DFT results

PBEsol+DMFT run on Co5 Ge4 Ni1 Pt2 (Fmm2, orthorhombic) finished: electronic heat capacity coefficient γ = 69.76 mJ/(mol K²)
PBEsol+DMFT run on Au8 Nb1 W1 (P4/m, tetragonal), cell parameters taken from NbWPd8 finished: electronic heat capacity coefficient γ = 25.27 mJ/(mol K²)
PBEsol+DMFT run on LaRh2Li4 (I4/mmm) finished: electronic heat capacity coefficient γ = 14.896 mJ/(mol K²)
PBEsol+DMFT run on fluorite-type cobalt disilicide (CoSi2) (Fm-3m, cubic) finished: electronic heat capacity coefficient γ = 2.607 mJ/(mol K²) [experiment: Sommerfeld coefficient = 3.69 mJ/(mol K²) (low-temperature specific heat)]
PBEsol+DMFT run on Ru1 Ta1 (P4/nmm, tetragonal) finished: electronic heat capacity coefficient γ = 4.592 mJ/(mol K²)
PBEsol+DMFT run on Hf2TaTi3N6 (R32) finished: electronic heat capacity coefficient γ = 10.39 mJ/(mol K²)
PBEsol+DMFT run on C1 N2 Ru2 Ti1 (Cm, monoclinic) finished: electronic heat capacity coefficient γ = 5.982 mJ/(mol K²)
PBEsol+DMFT run on YMoSn (P4/nmm) finished: electronic heat capacity coefficient γ = 7.395 mJ/(mol K²)
PBEsol+DMFT run on Ta1 V1 W2 (Imm2, orthorhombic) finished: electronic heat capacity coefficient γ = 8.388 mJ/(mol K²)
PBEsol+DMFT run on Se4 Ta1 Ti1 (P2/m, monoclinic) finished: electronic heat capacity coefficient γ = 6.678 mJ/(mol K²)
PBEsol+DMFT run on Ge1 Pd1 Pt1 (F-43m, cubic) finished: electronic heat capacity coefficient γ = 3.402 mJ/(mol K²)
PBEsol+DMFT run on Nb4 O5 (P42/nmc, tetragonal) finished: electronic heat capacity coefficient γ = 4.707 mJ/(mol K²)
PBEsol+DMFT run on Nb1 S2 Se2 Sn1 (P-3m1, trigonal) finished: electronic heat capacity coefficient γ = 7.314 mJ/(mol K²)
PBEsol+DMFT run on Ru3 V2 Y1 (P4/mmm, tetragonal) finished: electronic heat capacity coefficient γ = 15.846 mJ/(mol K²)
PBEsol+DMFT run on H4 Sr1 Ti1 (R-3m, rhombohedral), pressure: 8 GPa finished: electronic heat capacity coefficient γ = 6.270 mJ/(mol K²)
PBEsol+DMFT run on Co2 In3 (P-3m1, trigonal) finished: electronic heat capacity coefficient γ = 23.740 mJ/(mol K²)